Task: estimate the r2SCAN+rVV10 result for Ga2BaH2 in P-3m1.
Answer: volume of the conventional unit cell (5 atoms) 85.90 Å³ and volume per atom 17.18 Å³